We ran DFT-r2SCAN on Y₂CrFe in R3m, #160 and found that its paramagnetic Curie temperature θp is -2660 K. We ran DFT-r2SCAN on LaYAu in Amm2, #38 and found that its modulus of rigidity is 18.5 GPa, its E-modulus is 50.0 GPa, its Poisson's ratio (μ) is 0.35, its density is 8.11 g/cc, its bulk modulus is 55.4 GPa and its Ranganathan–Ostoja-Starzewski anisotropy index is 0.61. We ran r2SCAN+rVV10 on C32H28Cl4CuN6O2 in P-1 and found that its me* is 17.00 mₑ. We ran HISS on a neutral sulfur vacancy (V(S)) (site 5 of 5) in a sheet of WMo₂S₅Te (27-atom host supercell) (remark: doubtful) and found that its ionization energy is 5.59 eV. When Sr₂IrPdIn₄ in Amm2, #38 is calculated with DFT-r2SCAN, the DOS at the Fermi level is 0.42 per eV per atom. We ran r2SCAN+rVV10 with HSE06 band edges on F on O's site in PdGeO4 in C2/m (site 4i at 0.11 0 0.38) (remark: further charges may be stable) and found that its full width at half maximum of the emission band at 300 K for hole capture at charge 0 is 0.54 eV. We ran DFT-r2SCAN on K₂Li₂SeTe in P4mm, #99 (remark: doubtful) and found that its hole effective mass mh* harmonically averaged over directions is 0.789 mₑ. We ran DFT-HSE06 on the (010) CuAuF₅ surface in P-1, #2 (terminated by half a layer of Au, with F beneath, from the bulk band edges) and found that its surface ionization energy is 9.30 eV.